orthorhombic AsTaTe₄ [Cmmm] by DFT (PBE) → cell volume (12 atoms) 375.0 Å³
Ga4N3P [R3m] by MS0 → cell volume (hexagonal axes, 24 atoms) 319.3 Å³
monoclinic Cd₄AgGaO₆ [P2/m] by DFT (r2SCAN) → cell volume (Z = 1) 151.3 Å³
rock-salt gallium arsenide [Fm3̄m] by PBE+D4 → cell volume (Z = 4) 149.3 Å³
triclinic SnSSe [P1] by PET-OMat-S (machine-learned potential) → cell volume (12 atoms) 393.2 Å³
monoclinic Zr₂V₂C₃ [C2/m] by DFT (r2SCAN) → cell volume 174.0 Å³, number of formula units Z 2
Ba4H4At3Cl [I4mm] by DFT (PBEsol) → cell volume 673.3 Å³, number of atoms in the cell 24, volume per atom 28.05 Å³
orthorhombic TiRu₄Al₃ [Fmmm] by MACE-MPA-0 (machine-learned potential) → cell volume (Z = 4) 445.6 Å³
trigonal BiPaNpO₆ [P3m1] by hybrid DFT (HSE06) → cell volume (9 atoms) 122.0 Å³
rhombohedral lithium hexafluorobismuthate [R3̄] by optB88-vdW → cell volume (hexagonal axes) 301.6 Å³, number of atoms in the cell 24
trigonal B₆NP₂As₃ [P3m1] by MACE-MPA-0 (machine-learned potential) → cell volume (Z = 1) 145.0 Å³
tetragonal Tl₂AsCl₅ [I4mm] by r2SCAN+rVV10 → cell volume 453.0 Å³, number of atoms in the cell 16
tetragonal CoNi₆Sb [P4/mmm] by DFT (PBEsol) → cell volume (Z = 1) 91.60 Å³
tetragonal La₃Ti₄Si₂N₁₁ [P4bm] by revTPSS → cell volume 571.2 Å³, number of formula units Z 2
C6H8N8O8 [C2/m] by HSE06+D3 → cell volume (Z = 2) 576.0 Å³, volume per atom 9.601 Å³
monoclinic BaV₃O₈ [C2/m] by DFT (PBEsol) → cell volume (24 atoms) 359.5 Å³
orthorhombic BaSrHf₂O₆ [Cmmm] by DFT (r2SCAN) → cell volume 284.4 Å³, number of formula units Z 2, volume per atom 14.22 Å³
rhombohedral PtCu₃ [R3̄m] by HSE12s → cell volume (hexagonal axes) 157.0 Å³, number of formula units Z 3
trigonal Sr₂In₆Cd [P3̄m1] by MACE-MPA-0 (machine-learned potential) → cell volume 259.4 Å³, number of atoms in the cell 9, volume per atom 28.82 Å³
cubic Zr₄MnRuO [F4̄3m] by DFT (r2SCAN) → cell volume 1901 Å³, number of atoms in the cell 112
GdIn3 [Pm-3m] by revPBE+D3 → cell volume 95.84 Å³, number of formula units Z 1, volume per atom 23.96 Å³
orthorhombic YRhAuIn [Pmmm] by r2SCAN+SOC → cell volume 78.28 Å³, number of atoms in the cell 4
rhombohedral In₂GeTe [R3̄m] by r2SCAN+rVV10 → cell volume (hexagonal axes) 710.6 Å³, number of atoms in the cell 24
hexagonal Hf₄GaGeC₂ [P6̄m2] by PET-MAD-S 1.6 (machine-learned potential) → cell volume 128.0 Å³, number of formula units Z 1
tetragonal HfTiNbGa [P4mm] by PET-MAD-S 1.6 (machine-learned potential) → cell volume (Z = 1) 71.79 Å³
cubic STO [Pm3̄m] by optB88-vdW → cell volume (Z = 1) 60.70 Å³, volume per atom 12.14 Å³
hexagonal Be₂Ti [P6/mmm] by PET-MAD-S 1.6 (machine-learned potential) → cell volume (Z = 1) 34.34 Å³
orthorhombic Cs₄Au₂BiP [Amm2] by PET-OMat-S (machine-learned potential) → cell volume 669.8 Å³, number of formula units Z 2
cubic germanium nitride [I4̄3d] by DFT (r2SCAN) → cell volume (Z = 4) 315.3 Å³
tetragonal Cs₃RbS₂ [P4̄m2] by DFT (LDA) → cell volume 237.2 Å³, number of formula units Z 1
rock-salt InN [Fm-3m] by DFT (LDA) → cell volume (Z = 4) 97.19 Å³
rhombohedral Cu₃TeO₃F₃ [R3] by DFT (PBEsol) → cell volume (hexagonal axes, Z = 3) 364.1 Å³